At the r²SCAN+U and HSE06 level, orthorhombic Cs2CoSiO4 [Cmc21] shows a largest longitudinal e of 0.02 C/m², a largest longitudinal d of 1.5 pC/N, a size of hydrostatic d of 0.5 pC/N, a largest thickness coupling k2 of 0.0 %, a largest shear thickness coupling k2 of 0.2 % and a largest clamped film e31f of 0.08 C/m².
At the r²SCAN+rVV10 level, V2InN [P63/mmc] shows a volume of 12.9 Å³ per atom.
At the hybrid DFT (HSE06) level, monoclinic KAcSiS4 [P21/m] shows a calculated band gap of 3.84 eV.
At the PBEsol+DMFT level, Ni8Zn [I4/mmm] (-1% uniaxial strain along [110]) shows a largest lasting moment of a d shell in the paramagnet of 0.271 μB, a largest instantaneous moment of a d shell of 1.023 μB and a mass enhancement of the quasiparticles of 2.127.
At the r²SCAN+U level, rhombohedral NiZrF6 [R-3] (at a temperature of 300 K) shows a frequency below which heat is carried (50%) of 67 cm-1 and a frequency below which heat is carried (90%) of 197 cm-1.
According to DFT (r2SCAN), PKU-5 (Al4B6O15) has a volume of 9.8 Å³ per atom.
At the r²SCAN+rVV10 level, triclinic C16H15CdClN2O2S [P-1] shows an electrons per atom (filled shells, Cl 3p) of 5.7 and a band centre from the valence band top (filled shells, Cl 3p) of -2.49 eV.
At the hybrid DFT (HSE06) level, cubic InAlO3 [Pm-3m] shows a calculated band gap of 0.00 eV.
At the r²SCAN+rVV10 shifted to the HSE06 gap level, LaMnSe3 [P21/c] shows a calculated onset above band gap of 0.04 eV, an onset of direct absorption at 10 per μm of 0.49 eV, a direct absorption at 589 nm of 15 per μm and an efficiency of an ideal solar cell 0.5 μm thick by direct absorption of 10.1 %.
At the DFT (r2SCAN) level, tetragonal Li2CaSnF8 [I-4] shows a distance to the next valence band of 0.00 eV.
At the r²SCAN+rVV10 level, rhombohedral CsTbS2 [R-3m] (remark: 4f levels left out) shows a calculated band gap of 2.40 eV.
At the r²SCAN with HSE06 band edges level, Ti on Li's site in Li2Ti6O13 [C2/m] shows a unpaired electrons (charge +3) of 0.00 and a unpaired electrons (charge +2) of 1.
According to WC, RbLa2TlSe4 [P-6m2] has a hole mass (harmonic mean over directions) of 0.919 m_e.
At the DFT (r2SCAN) level, Ba3InIr2O9 [P63/mmc] shows a states at the Fermi level per eV per atom of its element (Ba 5d) of 0.042, a states at the Fermi level per eV per atom of its element (In 5s) of 0.00, a states at the Fermi level per eV per atom of its element (In 5p) of 0.012, a states at the Fermi level per eV per atom of its element (Ir 5d) of 0.90 and a states at the Fermi level per eV per atom of its element (O 2p) of 0.20.
At the DFT (r2SCAN) level, Au5GeSb4 [I4/mmm] shows a bulk modulus of 92 GPa.
At the r²SCAN+rVV10 level, a hexagonal yttrium diboride (10-10)/orthorhombic dicobalt silicide (100) junction shows a work of separation of 6.05 J/m², a shortest distance across of 1.90 Å and a contact potential of 0.83 eV.